DFT results

[HSE06] α-As₂Te₃: cell volume V = 605.0 Å³, number of atoms in the cell = 20
[PET-MAD-S 1.6+D3(BJ) (machine-learned potential)] NbP [I41md]: cell volume (8 atoms) = 125.6 Å³
[r2SCAN] ZrHfNi₂S₆ [P312, no. 149]: unit cell volume = 189.1 Å³, number of formula units Z = 1, volume per atom = 18.91 Å³
[HSE06] Hf₄Ge₄Se₃S [I4mm, no. 107]: unit cell volume = 441.2 Å³, number of formula units Z = 2
[PBEsol] pyrochlore Ti₂Lu₂O₇: cell volume V (Z = 8) = 993.8 Å³
[r2SCAN] Ti6CoNi [P-6m2]: conventional cell volume (8 atoms) = 124.1 Å³
[r2SCAN+rVV10] CrTeCl [I4₁md, no. 109]: cell volume V = 591.8 Å³, number of atoms in the cell = 24
[PBEsol] cubic Li₃Sb: unit cell volume = 273.6 Å³, number of atoms in the cell = 16
[PBE] RuCo [Cmme, no. 67]: unit-cell volume = 103.5 Å³, number of formula units Z = 4
[r2SCAN+rVV10] Tl2SrO2 [R-3m]: volume of the conventional unit cell (hexagonal axes, Z = 3) = 307.5 Å³
[PBEsol] Zn₃Hg₂STe₄ [R3m, no. 160]: cell volume V (hexagonal axes) = 860.9 Å³, number of atoms in the cell = 30
[r2SCAN+rVV10] SnZnLi₂Te₄ [I-42m, no. 121]: cell volume V = 489.0 Å³, number of formula units Z = 2
[r2SCAN+U] RuCuLaSrO₆ [Pc, no. 7]: volume of the conventional unit cell = 246.6 Å³, number of atoms in the cell = 20, volume per atom = 12.33 Å³
[SOGGA11] Rh2AgGa3 [P4/mmm] (remark: doubtful: it relaxed to a cell whose proportions differ from the given one's by over 8%): volume of the unit cell (6 atoms) = 93.79 Å³, volume per atom = 15.63 Å³
[r2SCAN+rVV10] WTlKS₄ [P2₁/m, no. 11]: volume of the unit cell (Z = 2) = 391.3 Å³
[r2SCAN] Al₄Ag₂Sc₃ [C2/m, no. 12]: volume of the unit cell (18 atoms) = 336.2 Å³
[PET-OMat-S (machine-learned potential)] Cu₃W [Immm, no. 71]: cell volume = 102.9 Å³, number of formula units Z = 2, volume per atom = 12.86 Å³
[r2SCAN] FeOs4Al3 [P4/mmm]: unit cell volume (8 atoms) = 106.6 Å³
[r2SCAN+rVV10] ZrSeI [Pmmn, no. 59]: cell volume V (6 atoms) = 173.6 Å³
[r2SCAN+rVV10] Al₂Cu₂Ti [I4/mmm, no. 139]: unit cell volume = 139.4 Å³, number of atoms in the cell = 10
[HSE06] Sn₂CuNi₈In [P3m1, no. 156]: cell volume = 153.2 Å³, number of formula units Z = 1
[r2SCAN] Li₂CsTeI [I4mm, no. 107]: unit-cell volume = 341.2 Å³, number of formula units Z = 2, volume per atom = 34.12 Å³
[r2SCAN] W₅Mo₂ [R-3m, no. 166]: cell volume V (hexagonal axes, 21 atoms) = 332.4 Å³, volume per atom = 15.83 Å³
[PBEsol] Nb₃AsN [Pm-3m, no. 221]: volume of the conventional unit cell (5 atoms) = 73.15 Å³, volume per atom = 14.63 Å³